compound, symmetry, method, remark, result
SnNb5TiTe, Pmm2, r²SCAN+rVV10, -, volume of the conventional unit cell (Z = 1) 145.2 Å³
Rh3Ta, P63/mmc, SOGGA, -, volume of the conventional unit cell (8 atoms) 112.9 Å³; volume per atom 14.11 Å³
inverse spinel In2MgS4, Imma, revPBE+D3, -, unit-cell volume (Z = 4) 610.1 Å³; volume per atom 21.79 Å³
IrZr2Ge, P21/m, DFT-r2SCAN, -, volume of the conventional unit cell 153.7 Å³; number of formula units Z 2
ZnO2, Fm-3m, mBEEF, -, cell volume V (Z = 4) 119.3 Å³
Co5Cr2Ta, Cmmm, DFT-PBEsol, -, unit cell volume (16 atoms) 178.7 Å³
ZnSrTeO5, C2/c, DFT-r2SCAN, -, cell volume V (Z = 4) 434.1 Å³
Sn5Si2C3, Cm, PET-MAD-S 1.6 (machine-learned potential), doubtful: it relaxed to a cell whose proportions differ from the given one's by over 8%, unit-cell volume 405.5 Å³; number of atoms in the cell 20
VY6O12, R-3, DFT-r2SCAN, -, unit cell volume (hexagonal axes) 749.6 Å³; number of formula units Z 3; volume per atom 13.15 Å³
AgRe, Cmmm, DFT-r2SCAN, -, unit-cell volume (4 atoms) 63.73 Å³; volume per atom 15.93 Å³
Zn3Au2Sc3, P-62m, HSE12s, -, unit-cell volume (8 atoms) 155.1 Å³
Ag2YbSi2, I4/mmm, PET-OMat-S (machine-learned potential), -, unit cell volume (10 atoms) 182.5 Å³; volume per atom 18.25 Å³
2H-WSe2, P63/mmc, rev-vdW-DF2, -, volume of the unit cell 123.7 Å³; number of atoms in the cell 6; volume per atom 20.61 Å³
TaSiAs, P4/nmm, DFT-PBEsol, -, unit cell volume (Z = 2) 94.88 Å³
WZrNiO6, P312, r²SCAN+U, -, conventional cell volume 104.0 Å³; number of formula units Z 1; volume per atom 11.55 Å³
MoW4Ta2, R-3m, DFT-PBEsol, -, unit cell volume (hexagonal axes) 338.0 Å³; number of formula units Z 3